Computed values

BaYAgTe3 (space group P21/m); r2SCAN+rVV10; elastic stiffness C11: 45.4 GPa; elastic stiffness C12: 26.3 GPa; elastic stiffness C13: 26.9 GPa; elastic stiffness C22: 78.8 GPa; elastic stiffness C23: 23.4 GPa; elastic stiffness C33: 67.3 GPa
Pt2AuAl (space group P4/mmm); DFT (r2SCAN); elastic stiffness C11: 311 GPa; elastic stiffness C12: 131 GPa; elastic stiffness C13: 166 GPa; elastic stiffness C33: 248 GPa; elastic stiffness C44: 52.3 GPa; elastic stiffness C66: 45.7 GPa
Ba2VO2F5 (space group P-1); DFT (r2SCAN); elastic stiffness C24: 3.2 GPa; elastic stiffness C25: -7.9 GPa; elastic stiffness C26: -1.3 GPa; elastic stiffness C34: 8.6 GPa; elastic stiffness C35: 0.9 GPa; elastic stiffness C36: -1.6 GPa
YZrO3 (space group C2); DFT (r2SCAN); elastic stiffness C44: 72.9 GPa; elastic stiffness C55: 85.3 GPa; elastic stiffness C66: 83.2 GPa; elastic stiffness C15: 1.9 GPa; elastic stiffness C25: 1.9 GPa; elastic stiffness C35: 0.4 GPa
Ca2NiN2 (space group C2/m); DFT (r2SCAN); elastic stiffness C46: -2.7 GPa
Ga2S3 (gallium sesquisulfide) (space group C2/m); r2SCAN+rVV10; elastic stiffness C44: -0.2 GPa; elastic stiffness C55: 16.4 GPa; elastic stiffness C66: 17.4 GPa; elastic stiffness C15: 5.9 GPa; elastic stiffness C25: 0.7 GPa; elastic stiffness C35: 2.7 GPa
SbAsTe3 (space group C2/m); r2SCAN+rVV10; elastic stiffness C46: 7.6 GPa
Pt3Se4 (space group R-3m); r2SCAN+rVV10; elastic stiffness C11: 175 GPa; elastic stiffness C12: 68.3 GPa; elastic stiffness C13: 40.5 GPa; elastic stiffness C33: 61.6 GPa; elastic stiffness C44: 30.0 GPa; elastic stiffness C14: 14.8 GPa
Ca2PtAl (space group R3m); r2SCAN+rVV10; elastic stiffness C11: 64.5 GPa; elastic stiffness C12: 50.4 GPa; elastic stiffness C13: 21.1 GPa; elastic stiffness C33: 26.0 GPa; elastic stiffness C44: 9.3 GPa; elastic stiffness C14: 4.5 GPa
ZrPdAs (space group Pmmn); DFT (r2SCAN); elastic stiffness C11: 221 GPa; elastic stiffness C12: 123 GPa; elastic stiffness C13: 132 GPa; elastic stiffness C22: 230 GPa; elastic stiffness C23: 108 GPa; elastic stiffness C33: 223 GPa
Sn3SbF9 (space group Pbcm); DFT (r2SCAN); elastic stiffness C44: 21.6 GPa; elastic stiffness C55: 9.5 GPa; elastic stiffness C66: 10.2 GPa
Sr3RhIn3Ge2 (space group P-62m); DFT (r2SCAN); elastic stiffness C11: 82.9 GPa; elastic stiffness C12: 33.0 GPa; elastic stiffness C13: 44.2 GPa; elastic stiffness C33: 94.9 GPa; elastic stiffness C44: 46.2 GPa
Mg4Sb2O9 (space group P-1); DFT (r2SCAN); elastic stiffness C45: 1.0 GPa; elastic stiffness C46: 1.1 GPa; elastic stiffness C56: 0.0 GPa
KVO2(SO4)·H2O (space group P212121); DFT (r2SCAN); elastic stiffness C11: 66.3 GPa; elastic stiffness C12: 17.6 GPa; elastic stiffness C13: 16.7 GPa; elastic stiffness C22: 45.9 GPa; elastic stiffness C23: 21.2 GPa; elastic stiffness C33: 70.3 GPa
AcH3F6 (space group R3m); DFT (r2SCAN); elastic stiffness C11: 77.9 GPa; elastic stiffness C12: 36.0 GPa; elastic stiffness C13: 42.8 GPa; elastic stiffness C33: 91.5 GPa; elastic stiffness C44: 8.9 GPa; elastic stiffness C14: -12.2 GPa
Ca3Au2 (space group R-3); DFT (r2SCAN); elastic stiffness C15: -1.0 GPa
Zr2ZnSi (space group P21/m); DFT (r2SCAN); elastic stiffness C44: 130 GPa; elastic stiffness C55: 78.4 GPa; elastic stiffness C66: 82.5 GPa; elastic stiffness C15: -18.0 GPa; elastic stiffness C25: 15.9 GPa; elastic stiffness C35: -15.1 GPa
Ti3SnO8 (space group P2); DFT (r2SCAN); elastic stiffness C11: 321 GPa; elastic stiffness C12: 169 GPa; elastic stiffness C13: 175 GPa; elastic stiffness C22: 309 GPa; elastic stiffness C23: 136 GPa; elastic stiffness C33: 375 GPa
Cs3AsO3S (space group P21/m); r2SCAN+rVV10; elastic stiffness C11: 38.2 GPa; elastic stiffness C12: 13.1 GPa; elastic stiffness C13: 22.8 GPa; elastic stiffness C22: 48.6 GPa; elastic stiffness C23: 19.6 GPa; elastic stiffness C33: 56.0 GPa
Ca5MgTe6 (space group C2/m); r2SCAN+rVV10; elastic stiffness C46: 7.4 GPa
ScHf2P (space group Cmcm); DFT (r2SCAN); elastic stiffness C44: 56.2 GPa; elastic stiffness C55: 106 GPa; elastic stiffness C66: 65.5 GPa
Y2MgCu2 (space group Cmmm); DFT (r2SCAN); elastic stiffness C11: 76.4 GPa; elastic stiffness C12: 56.7 GPa; elastic stiffness C13: 59.0 GPa; elastic stiffness C22: 96.4 GPa; elastic stiffness C23: 31.5 GPa; elastic stiffness C33: 76.0 GPa
Sr2MgAg4Sn3 (space group P-4m2); DFT (r2SCAN); elastic stiffness C11: 89.1 GPa; elastic stiffness C12: 23.4 GPa; elastic stiffness C13: 48.7 GPa; elastic stiffness C33: 79.7 GPa; elastic stiffness C44: 17.6 GPa; elastic stiffness C66: 18.0 GPa
C12H12Br3N2Sb (space group P-1); r2SCAN+rVV10; elastic stiffness C11: 44.6 GPa; elastic stiffness C12: 28.9 GPa; elastic stiffness C13: 3.4 GPa; elastic stiffness C22: 39.7 GPa; elastic stiffness C23: 6.9 GPa; elastic stiffness C33: 14.2 GPa